First-principles data

Crystal; Space group; System; Method; Result
LaAgCd10; I41/amd; element: La; a learned potential, harmonic, on a structure that the potential relaxed and DFT didn't; "lowest zone-center optical phonon frequency (MLIP, imaginary shown as negative) 20 1/cm; maximum phonon frequency at Γ from a machine-learned interatomic potential (no NAC) 174 1/cm; lowest phonon frequency at cell-doubling wavevectors from a machine-learning potential (negative if imaginary) 8 1/cm; wavenumber of the largest imaginary mode from a machine-learned force field (written as negative, 0 if absent) 0 1/cm; highest phonon wavenumber calculated with a machine-learning force field 174 1/cm; ⟨ωph⟩ (ML potential) 95 1/cm"
Ga3BN4; Cm; -; a learned potential, harmonic, on a structure that the potential relaxed and DFT didn't; "lowest zone-center optical phonon frequency (MLIP, imaginary shown as negative) 52 1/cm; maximum phonon frequency at Γ from a machine-learned interatomic potential (no NAC) 843 1/cm; lowest phonon frequency at cell-doubling wavevectors from a machine-learning potential (negative if imaginary) -137 1/cm; wavenumber of the largest imaginary mode from a machine-learned force field (written as negative, 0 if absent) -137 1/cm; highest phonon wavenumber calculated with a machine-learning force field 1000 1/cm"